Computed values

HfZr2S2Se4 (Cm) by rVV10 → unit cell volume (Z = 2) 449.9 Å³, volume per atom 25.00 Å³
cobalt sulfarsenide (Pmn2_1, No. 31) by r2SCAN meta-GGA → unit cell volume 88.16 Å³, number of atoms in the cell 6, volume per atom 14.69 Å³
TiMnRuIr (F-43m) by r2SCAN meta-GGA → unit cell volume 227.8 Å³, number of atoms in the cell 16, volume per atom 14.24 Å³
GaSc3O (Cmcm, No. 63) by r2SCAN+D3(BJ)-ATM → unit cell volume 329.3 Å³, number of atoms in the cell 20
PaNdBa2O6 (Fm-3m, No. 225) by r2SCAN meta-GGA → unit cell volume (Z = 4) 723.6 Å³, volume per atom 18.09 Å³
SnAg3 (R-3m, No. 166) by PET-MAD-S 1.6 (machine-learned potential) → unit cell volume (hexagonal axes) 227.9 Å³, number of atoms in the cell 12
rhombohedral AlBiO3 (R3c, No. 161) by PBE+D3(BJ) → unit cell volume (hexagonal axes) 334.8 Å³, number of atoms in the cell 30
SmTlS2 (R-3m, No. 166) by r2SCAN+rVV10 → unit cell volume (hexagonal axes, 12 atoms) 322.1 Å³
C (R-3m) by GFN1-xTB (tight binding) → unit cell volume (hexagonal axes) 103.3 Å³, number of atoms in the cell 12
scheelite SrWO4 (I41/a) by r2SCAN meta-GGA → unit cell volume 352.0 Å³, number of formula units Z 4
Ru5CrNb6 (Cmmm, No. 65) by r2SCAN meta-GGA → unit cell volume 373.4 Å³, number of atoms in the cell 24, volume per atom 15.56 Å³
AuSbF2 (C2) by r2SCAN+rVV10 → unit cell volume (Z = 36) 2521 Å³
CdCO3 (R3m) by r2SCAN meta-GGA → unit cell volume (hexagonal axes, Z = 3) 164.7 Å³
La2Rh3Pt (R-3m) by HSE06 hybrid DFT → unit cell volume (hexagonal axes) 337.4 Å³, number of formula units Z 3
CaAg3Si2 (P6/mmm) by r2SCAN meta-GGA → unit cell volume (Z = 1) 115.4 Å³
WVNbZr (F-43m, No. 216) by HSE06 hybrid DFT → unit cell volume 270.9 Å³, number of formula units Z 4, volume per atom 16.93 Å³